Calculated properties

We ran DFT-PBEsol on orthorhombic SrInCuS2Se in Cmcm and found that its volume of the unit cell (Z = 4) is 513.5 Å³.
When ZrNbWN5 in C2/m is calculated with DFT-r2SCAN, the volume of the unit cell is 429.4 Å³ and the number of formula units Z is 4.
We ran rev-vdW-DF2 on rhombohedral Co2P2S3Se3 in R3 and found that its volume of the unit cell (hexagonal axes) is 565.2 Å³ and its number of formula units Z is 3.
When cubic SrNbOsGa in F-43m is calculated with DFT-PBEsol, the volume of the unit cell is 284.3 Å³ and the number of atoms in the cell is 16.
We ran DFT-HSE06 on monoclinic AuBiO2 in C2/m and found that its volume of the unit cell is 295.9 Å³, its number of formula units Z is 4 and its volume per atom is 18.49 Å³.
We ran DFT-HSE06 on triclinic Rb3CrNb4(PO4)8 in P1 and found that its volume of the unit cell (48 atoms) is 771.8 Å³.
When orthorhombic ZrBi in Cmcm is calculated with DFT-r2SCAN, the volume of the unit cell (24 atoms) is 608.9 Å³.
We ran DFT-PBE on orthorhombic Sc3Ni2Ge3 in Cmcm and found that its volume of the unit cell (32 atoms) is 534.7 Å³.
When monoclinic CdHg3Zn6S10 in Pm is calculated with SevenNet-l3i5 (machine-learned potential), the volume of the unit cell is 455.0 Å³ and the number of formula units Z is 1.
When AlGa2Si3P3 in Cm is calculated with DFT-r2SCAN, the volume of the unit cell is 731.6 Å³ and the number of formula units Z is 4.
We ran DFT-HSE06 on tetragonal strontium fluoride iodide in P4/nmm and found that its volume of the unit cell (6 atoms) is 175.0 Å³.
We ran DFT-r2SCAN on Pd5NiGeSi2 in Amm2 and found that its volume of the unit cell (18 atoms) is 251.4 Å³.
When monoclinic Y3NTe3 in P2_1/c is calculated with r²SCAN+rVV10, the volume of the unit cell is 786.8 Å³ and the number of formula units Z is 4.
When tetragonal SrAg2GaGe in I4mm is calculated with DFT-PBEsol, the volume of the unit cell is 209.4 Å³ and the number of atoms in the cell is 10.
We ran DFT-r2SCAN on hexagonal Mn4AlC3 in P6_3/mmc and found that its volume of the unit cell is 161.6 Å³ and its number of formula units Z is 2.
When Sr2CeS4 in Pbam is calculated with r²SCAN+rVV10, the volume of the unit cell (Z = 2) is 373.4 Å³.
When double perovskite strontium copper tellurate is calculated with DFT-r2SCAN, the volume of the unit cell is 250.4 Å³ and the number of atoms in the cell is 20.
When rhombohedral rubidium hexafluoroarsenate(V) in R-3 is calculated with PBE+D3 (remark: doubtful: this method may have relaxed the cell to another structure than the given one), the volume of the unit cell (hexagonal axes) is 391.4 Å³, the number of formula units Z is 3 and the volume per atom is 16.31 Å³.
We ran DFT-r2SCAN on trigonal Sr3Ga3Ge2SbO14 in P321 and found that its volume of the unit cell (Z = 1) is 312.0 Å³.
We ran MACE-MPA-0 (machine-learned potential) on TiGeSi in Fdd2 and found that its volume of the unit cell is 360.5 Å³ and its number of formula units Z is 8.
When orthorhombic CsRbInBr5 in Pmmm is calculated with vdW-DF3-opt2, the volume of the unit cell is 309.7 Å³, the number of atoms in the cell is 8 and the volume per atom is 38.72 Å³.
When tetragonal LaCaSi4 in I-4m2 is calculated with DFT (LDA), the volume of the unit cell (12 atoms) is 243.5 Å³ and the volume per atom is 20.30 Å³.
We ran DFT-r2SCAN on tetragonal beryllium selenate in I-4 and found that its volume of the unit cell (12 atoms) is 154.3 Å³ and its volume per atom is 12.86 Å³.
When SrLaAg2Ga2 in P-3m1 is calculated with DFT-HSE06 (remark: doubtful: it relaxed to a cell whose proportions differ from the given one's by over 8%), the volume of the unit cell (6 atoms) is 152.5 Å³.
We ran DFT (LDA) on hexagonal Cr2GaGeC in P-6m2 and found that its volume of the unit cell (Z = 2) is 118.9 Å³.
When trigonal MoWSi2C4 in P3m1 is calculated with DFT-PBEsol, the volume of the unit cell is 90.99 Å³ and the number of formula units Z is 1.
When NaIn2AlCl6 in P-3m1 is calculated with r²SCAN+rVV10, the volume of the unit cell is 269.5 Å³ and the number of atoms in the cell is 10.
When rhombohedral rubidium dichloroiodate in R-3m is calculated with PET-OMat-S (machine-learned potential), the volume of the unit cell (hexagonal axes) is 436.9 Å³ and the number of formula units Z is 3.
We ran optB88-vdW on V3S2 in I4/mmm and found that its volume of the unit cell is 149.3 Å³ and its number of formula units Z is 2.
When orthorhombic yttrium orthoniobate in Cmcm is calculated with MACE-MPA-0 (machine-learned potential), the volume of the unit cell (24 atoms) is 407.5 Å³.
We ran PET-OMat-S+D3(BJ) (machine-learned potential) on TaMo3S5Se3 in P3m1 and found that its volume of the unit cell (12 atoms) is 222.7 Å³.
When orthorhombic CdZn3S4 in Pmn2_1 is calculated with r²SCANh, the volume of the unit cell is 334.4 Å³ and the number of atoms in the cell is 16.